compound; space group; case; functional; remark; result
diamond cubic Si; -; In_Si-V_Si; HSE06 hybrid DFT; -; "binding energy (positive if they attract) (Fermi level at the valence band's top) 2.53 eV; binding energy (positive if they attract) (Fermi level at mid-gap) 1.98 eV; binding energy (positive if they attract) (between neutral defects) 2.42 eV"
periclase (MgO); -; Sc_Mg-V_O; PBE0; -; "binding energy (positive if they attract) (Sc_Mg(+1) + v_O(+2) → Sc_Mg–v_O(+3)) -1.28 eV; binding energy (positive if they attract) (Sc_Mg(+1) + v_O(+1) → Sc_Mg–v_O(+2)) -0.63 eV; binding energy (positive if they attract) (Sc_Mg(+1) + v_O(0) → Sc_Mg–v_O(+1)) -0.01 eV; binding energy (positive if they attract) (Sc_Mg(0) + v_O(0) → Sc_Mg–v_O(0)) 0.54 eV"
monoclinic HfO2; P21/c; Al on Hf's site next to In on Hf's site; HSE06 hybrid DFT; the host may rearrange around Al_Hf–In_Hf(0); binding energy (positive if they attract) (between neutral defects) 1.75 eV
α-quartz GeO₂; -; Al_Ge-Y_Ge; PBE0; "Al_Ge–Y_Ge can rearrange into a lower defect; the host may rearrange around Al_Ge–Y_Ge(+2); Y_Ge can rearrange into a lower defect; the host may rearrange around Y_Ge(+2); a lower state of Y_Ge(+2) may be missing"; binding energy (positive if they attract) (Al_Ge(0) + Y_Ge(+2) → Al_Ge–Y_Ge(+2)) 0.62 eV
bixbyite In₂O₃; Ia-3; Fᵢ-Hᵢ; HSE06 hybrid DFT; F_i can rearrange into a lower defect; "binding energy (positive if they attract) (F_i(0) + H_i(+1) → F_i–H_i(+1)) 0.18 eV; binding energy (positive if they attract) (F_i(-1) + H_i(+1) → F_i–H_i(0)) 0.88 eV"
zinc-blende InP; F-43m; Cd_In-S_P; HSE06 hybrid DFT; -; "binding energy (positive if they attract) (Fermi level at the valence band's top) 0.53 eV; binding energy (positive if they attract) (Fermi level at mid-gap) 0.53 eV; binding energy (positive if they attract) (Fermi level at the conduction band's bottom) 0.53 eV; binding energy (positive if they attract) (between neutral defects) 1.88 eV"
α-SnO; P4/nmm; F_O-Y_Sn; HSE06 hybrid DFT; F_O–Y_Sn(+2) has rearranged away from the named sites; binding energy (positive if they attract) (Fermi level at the valence band's top) 0.18 eV
quartz (SiO₂); P3₂21; S_O-Naᵢ; HSE06 hybrid DFT; the host may rearrange around Na_i(-1); binding energy (positive if they attract) (Fermi level at the conduction band's bottom) 1.10 eV
wurtzite GaN; P6₃mc; Ge_Ga-Mg_Ga; HSE06 hybrid DFT; -; "binding energy (positive if they attract) (Fermi level at the valence band's top) 0.39 eV; binding energy (positive if they attract) (Fermi level at mid-gap) 0.52 eV; binding energy (positive if they attract) (Fermi level at the conduction band's bottom) 0.52 eV; binding energy (positive if they attract) (between neutral defects) 3.58 eV"
α-Al₂O₃; R-3c; Ga_Al-Zn_Al; HSE06 hybrid DFT; -; "binding energy (positive if they attract) (Ga_Al(0) + Zn_Al(+1) → Ga_Al–Zn_Al(+1)) 0.04 eV; binding energy (positive if they attract) (Ga_Al(0) + Zn_Al(0) → Ga_Al–Zn_Al(0)) 0.01 eV; binding energy (positive if they attract) (Ga_Al(0) + Zn_Al(-1) → Ga_Al–Zn_Al(-1)) 0.01 eV"
HfZrO₄; Pc; Sr_Hf-Hᵢ, ordered alloy phase; r2SCAN meta-GGA; "the host may rearrange around Sr_Hf–H_i(+2); the host may rearrange around Sr_Hf(+1)"; binding energy (positive if they attract) (Sr_Hf(+1) + H_i(+1) → Sr_Hf–H_i(+2)) 0.26 eV
InGaZnO4; P2/m; vacancy of Zn next to a vacancy of Zn, an ordered alloy; HSE06 hybrid DFT; "v_Zn–v_Zn(0) can rearrange into a lower defect; v_Zn–v_Zn can rearrange into a lower defect; the host may rearrange around v_Zn(0)"; binding energy (positive if they attract) (between neutral defects) 1.95 eV